Computed values

Q: What does PBE+D4 give for Ga3BAs4 (P-43m, #215)?
A: The alloy formation enthalpy from the F-43m parent compounds GaAs and BAs is 109.6 meV/atom.